First-principles data

Mg3IrO6 (space group R-3)
functional: HSE06, on the structure from r2SCAN, of the electrons alone, at long wavelengths
birefringence magnitude: 0.075
optical refractive index: 2.256

Bi14WO24 (space group P1)
functional: r2SCANh, of the electrons alone, at long wavelengths
birefringence magnitude: 0.017
optical refractive index: 2.194

ScGa7P8 (space group F-43m)
functional: r2SCANh, of the electrons alone, at long wavelengths
birefringence magnitude: 0.000
optical refractive index: 3.004

Ag2MoO4 (space group Fd-3m)
functional: r2SCAN, of the electrons alone, at long wavelengths
birefringence magnitude: 0.000
optical refractive index: 2.193

TiO2-OI (space group Pbca)
functional: r2SCANh, of the electrons alone, at long wavelengths
birefringence magnitude: 0.072
optical refractive index: 2.569
expt.: size of the birefringence 0.122 (brookite, single crystal, at 589 nm), refractive index 2.7 (brookite)

SrTa2O6 (space group P-31m)
functional: HSE06, of the electrons alone, at long wavelengths
birefringence magnitude: 0.267
optical refractive index: 1.884

Hg3AlSn2F9 (space group C2/m)
functional: B3LYP, of the electrons alone, at long wavelengths
birefringence magnitude: 0.417
optical refractive index: 1.709

Sc3AlO6 (space group Ia-3)
functional: HSE06, of the electrons alone, at long wavelengths
birefringence magnitude: 0.000
optical refractive index: 1.933